First-principles data

According to DFT (r2SCAN), the O 1s level in BaNi4O8 (space group R-3m, no. 166) (reference: IrO2, in space group 136) has an initial state part of the shift of -1.08 eV.